Simulation summary

Task: estimate the r2SCAN+rVV10 result for LiScGeS$_{3}$ (space group P2$_{1}$/m).
Answer: atomic volume 19.6 A^3/atom